PdAuZn (Cm), -2.25% biaxial strain parallel to (001)
functional: GGA-PBEsol
DOS near EF (about ±0.2 eV): 0.234 states/eV per atom
ΔE vs. the undeformed cell: 11.08 meV per atom
mean in-plane stress σ∥ (positive = tensile): -5.318 GPa

W2MoSe4S2 (P3m1)
functional: r2SCAN+rVV10
shortest Mo–S distance: 2.42 angstrom
shortest W–Se distance: 2.52 angstrom